DFT results

Crystal  Case  Method  Transverse strain in the plane [%]
MoReSe4  two-dimensional structure, +1% uniaxial strain along the shortest lattice vector  DFT-r2SCAN  -0.164